Calculated properties

Compound  Symmetry  Theory  E_hull [meV atom⁻¹]  Cohesive energy Ec [eV atom⁻¹]  D(EF) [per eV per atom]  Unrenormalised electronic heat capacity coefficient [mJ/(mol K²)]  Mass per unit volume [g cm⁻³]
tetragonal SrIn6  P4/nbm, tetragonal  r²SCAN  0.0  2.61  0.35  5.81  6.50